First-principles data

## Cs2NiO3 [Cmcm]
DFT (r2SCAN) results
cell volume: 531.8 Å³
number of atoms in the cell: 24

## Li2ZnB2O5 [P1]
DFT (r2SCAN) results
cell volume: 97.10 Å³
number of formula units Z: 1

## SnGe [P63/mmc]
DFT-PBEsol results
remark: doubtful: it relaxed to a cell whose proportions differ from the given one's by over 8%
cell volume: 94.39 Å³
number of atoms in the cell: 4

## MnNi7 [Fm-3m]
r2SCAN+rVV10 results
cell volume: 342.8 Å³
number of atoms in the cell: 32